Simulation summary

compound	space group	method	result
Al2InB2N5	Imm2	r²SCAN	conventional cell volume 184.1 Å³; number of atoms in the cell 20
Co2Si	P63/mmc	GGA-PBEsol	cell volume V (6 atoms) 61.88 Å³
IrBi2	C2/m	HSE06	cell volume V (Z = 4) 312.3 Å³
HfMnTlS3	Cmcm	r²SCAN	unit cell volume 528.5 Å³; number of atoms in the cell 24
TaCu2LiO4	C2/c	GGA-PBEsol	cell volume (Z = 4) 369.6 Å³
GaCuZn4O6	P2/m	GGA-PBEsol	volume of the unit cell (Z = 1) 118.6 Å³
L21 FeRu2Si	-	r2SCAN+rVV10	unit cell volume 201.1 Å³; number of atoms in the cell 16
Ga2MgSiAs4	I-42m	r²SCAN	volume of the unit cell (Z = 2) 369.8 Å³
AuIn2S	R-3m	r²SCAN	unit cell volume (hexagonal axes, Z = 3) 262.6 Å³; volume per atom 21.88 Å³
NiSbAs	P21/c	r²SCAN	volume of the unit cell (Z = 4) 223.3 Å³
CrYbO3	Pnma	r2SCAN+U	cell volume 214.0 Å³; number of atoms in the cell 20
BiAgLaO	P4/nmm	r²SCAN	cell volume 188.0 Å³; number of atoms in the cell 8; volume per atom 23.50 Å³
CrTiH3	R3m	r²SCAN	unit cell volume (hexagonal axes, Z = 3) 121.5 Å³
TaTl2RbO4	Cm	N12	unit cell volume (Z = 2) 363.8 Å³
Ti4ZnInO2	P-6m2	GGA-PBEsol	cell volume 106.6 Å³; number of atoms in the cell 8
SnSrO3	R-3	GGA-PBEsol	conventional cell volume (hexagonal axes) 440.9 Å³; number of atoms in the cell 30
B2 WMo	-	LDA	unit cell volume (2 atoms) 30.42 Å³
NbTaLiNaO6	R3	MACE-MPA-0 (machine-learned potential)	cell volume (hexagonal axes) 355.3 Å³; number of formula units Z 3
Cu4KTe4Se	Immm	r²SCAN	unit cell volume 1076 Å³; number of formula units Z 4; volume per atom 26.90 Å³
NiAgO2	Cmcm	SevenNet-0 (machine-learned potential)	conventional cell volume (16 atoms) 192.4 Å³
Na5NTe	P4/mmm	r²SCAN	cell volume (Z = 1) 198.2 Å³; volume per atom 28.32 Å³
CuLaS2	Pnma	GGA-PBE	cell volume V 377.4 Å³; number of formula units Z 4; volume per atom 23.59 Å³
RhCuAl4	P4/mmm	GGA-PBE	conventional cell volume 100.9 Å³; number of atoms in the cell 6; volume per atom 16.82 Å³
ZnAg6F8	R-3	r²SCAN	volume of the unit cell (hexagonal axes, 45 atoms) 616.0 Å³
Sr3NBi	Pm-3m	GGA-PBEsol	unit cell volume 139.0 Å³; number of formula units Z 1
NbAlO4	P-4m2	optB88-vdW	cell volume V (Z = 1) 59.90 Å³; volume per atom 9.983 Å³
Ga3In2NiY3	P-62m	GGA-PBEsol	unit cell volume 185.1 Å³; number of formula units Z 1
Mn2Fe3Co7Ga2	R-3m	r²SCAN	cell volume V (hexagonal axes, Z = 3) 480.9 Å³
PdTi6C4	Cmcm	r²SCAN	unit cell volume 527.1 Å³; number of formula units Z 4
RuTa3N4	P-6m2	rev-vdW-DF2	cell volume V 86.28 Å³; number of atoms in the cell 8
Zn4SeTe3	P-4m2	GGA-PBEsol	unit cell volume 211.7 Å³; number of formula units Z 1
PdAl2	Fm-3m	optPBE-vdW	unit cell volume 211.4 Å³; number of formula units Z 4